Computed values

Rb4PbO4 [P-1]
functional: DFT-r2SCAN
modulus of rigidity (G): 12 GPa
Young's modulus of elasticity: 32 GPa

rhombohedral platinum tin silicide PtSnSi [R-3m]
functional: DFT-r2SCAN
modulus of rigidity (G): 26.3 GPa
Young's modulus of elasticity: 71.7 GPa
Poisson's ratio: 0.36
mass density: 9.55 g cm⁻³
hydrostatic bulk modulus: 87.5 GPa
universal anisotropy index A^U: 1.2

Sr3CaZn8 [R3m]
functional: DFT-r2SCAN
modulus of rigidity (G): 24.9 GPa
Young's modulus of elasticity: 62.9 GPa
Poisson's ratio: 0.27
mass density: 5.28 g cm⁻³
hydrostatic bulk modulus: 44.8 GPa
universal anisotropy index A^U: 0.09

tetragonal MgRhAuIn intermetallic [P4mm]
functional: DFT-r2SCAN
modulus of rigidity (G): 32.4 GPa
Young's modulus of elasticity: 89.2 GPa
Poisson's ratio: 0.38
mass density: 10.7 g cm⁻³
hydrostatic bulk modulus: 119 GPa
universal anisotropy index A^U: 4.4

monoclinic scandium molybdenum oxide ScMo2O6 [P21]
functional: r2SCAN+U
modulus of rigidity (G): 95.6 GPa
Young's modulus of elasticity: 250 GPa
Poisson's ratio: 0.31
mass density: 5.28 g cm⁻³
hydrostatic bulk modulus: 214 GPa
universal anisotropy index A^U: 1.5

Sc2IrSn [P4/mmm]
functional: DFT-r2SCAN
modulus of rigidity (G): 42.1 GPa
Young's modulus of elasticity: 111 GPa
Poisson's ratio: 0.32
mass density: 8.46 g cm⁻³
hydrostatic bulk modulus: 101 GPa
universal anisotropy index A^U: 0.60

tetragonal La5RuAg4 intermetallic [P4/mmm]
functional: DFT-r2SCAN
modulus of rigidity (G): 11.8 GPa
Young's modulus of elasticity: 33.2 GPa
Poisson's ratio: 0.40
mass density: 7.66 g cm⁻³
hydrostatic bulk modulus: 57.0 GPa
universal anisotropy index A^U: 0.57

trigonal Pt2Ag intermetallic [P-3m1]
functional: DFT-r2SCAN
modulus of rigidity (G): 59.9 GPa
Young's modulus of elasticity: 164 GPa
Poisson's ratio: 0.37
mass density: 17.5 g cm⁻³
hydrostatic bulk modulus: 206 GPa
universal anisotropy index A^U: 1.9

monoclinic Ho3ONSe2 [C2/m]
functional: r2SCAN+rVV10
modulus of rigidity (G): 49 GPa
Young's modulus of elasticity: 124 GPa

orthorhombic VC10N2H8F3 [I222]
functional: r2SCAN+rVV10
modulus of rigidity (G): 18.3 GPa
Young's modulus of elasticity: 47.6 GPa
Poisson's ratio: 0.30
mass density: 1.89 g cm⁻³
hydrostatic bulk modulus: 31.1 GPa
universal anisotropy index A^U: 12

PtCuAl3 [P21/m]
functional: DFT-r2SCAN
modulus of rigidity (G): 57.7 GPa
Young's modulus of elasticity: 151 GPa
Poisson's ratio: 0.31
mass density: 7.36 g cm⁻³
hydrostatic bulk modulus: 128 GPa
universal anisotropy index A^U: 0.43

monoclinic RhGe7Te16 [C2]
functional: r2SCAN+rVV10
modulus of rigidity (G): 13 GPa
Young's modulus of elasticity: 33 GPa

orthorhombic RaCaSiO4 [Pnma]
functional: DFT-r2SCAN
modulus of rigidity (G): 45 GPa
Young's modulus of elasticity: 115 GPa

tetragonal ordered Hf0.5Zr1.5Pd [P4mm]
functional: DFT-r2SCAN
modulus of rigidity (G): 53 GPa
Young's modulus of elasticity: 139 GPa

tetragonal manganese aluminum tin silicide Mn2AlSn3Si3 [I4/mmm]
functional: DFT-r2SCAN
modulus of rigidity (G): 39 GPa
Young's modulus of elasticity: 100 GPa

cubic Nb2CrMn intermetallic [Fm-3m]
functional: DFT-r2SCAN
modulus of rigidity (G): 74.7 GPa
Young's modulus of elasticity: 200 GPa
Poisson's ratio: 0.34
mass density: 8.36 g cm⁻³
hydrostatic bulk modulus: 202 GPa
universal anisotropy index A^U: 1.2